Calculated properties

[r2SCAN meta-GGA] NiNbVO6 [C2/m]: volume of the conventional unit cell = 386.6 Å³, number of atoms in the cell = 36
[r2SCAN meta-GGA] L12 FePd3 [Pm-3m]: unit cell volume (4 atoms) = 57.65 Å³
[r2SCAN meta-GGA] Co2PtNiAl2 [P4mm]: unit cell volume (Z = 1) = 72.15 Å³
[DFT (PBE)] rock-salt aluminum nitride: cell volume V = 67.72 Å³, number of atoms in the cell = 8
[DFT (PBEsol)] LiCe2RuO6 [C2/m]: unit cell volume = 226.1 Å³, number of formula units Z = 2, volume per atom = 11.31 Å³
[BEEF-vdW] Mo2PtRh [P4/mmm]: unit cell volume = 60.84 Å³, number of formula units Z = 1, volume per atom = 15.21 Å³
[DFT (PBEsol)] Ag2AlAsS4 [P1]: cell volume = 167.2 Å³, number of formula units Z = 1
[PET-OMat-S (machine-learned potential)] V6PN2 [P312]: cell volume V = 107.0 Å³, number of formula units Z = 1